crystal & case & theory & remark & change in the conduction-band Schottky barrier with dopant segregation (doped − undoped) [eV] \\
\hline
4H-SiC(0001)/TiC(111) heterointerface with As atoms occupying Si sites & at a coverage of 3.05 × 10¹⁴ atoms cm⁻² & DFT-r2SCAN & a lone dopant may differ; an idealized interface; this method failed its lab check on Si and Ge & -0.23 \\
S in place of As at the interface of TiN(001) on In0.5Ga0.5As(001) & 1.44×10¹⁴ per cm² & DFT-HSE06 & the Fermi level reaches a band edge; a coarse k-mesh; an idealized interface; the same calculation in r2SCAN failed its lab check on Si and Ge & 0.21 \\
F_i at the Mo(110)/4H-SiC(0001) interface & at a coverage of 1.22 × 10¹⁴ atoms cm⁻² & DFT-HSE06 & another sort of site lies lower; a lone dopant may differ; an idealized interface; the same calculation in r2SCAN failed its lab check on Si and Ge & -0.15 \\